## Zr4N3 in Cmmm, no. 65, -2.4% isotropic strain within the (001) plane
r2SCAN results
longest distance from N to its first shell of neighbours: 2.294 Å
strain normal to the (001) plane: 1.852 %

## C28H14Cl2N4 in P-1, no. 2, +0.75% isotropic strain within the (001) plane
r2SCAN+D3(BJ) results
longest distance from N to its first shell of neighbours: 1.323 Å
strain normal to the (001) plane: -0.711 %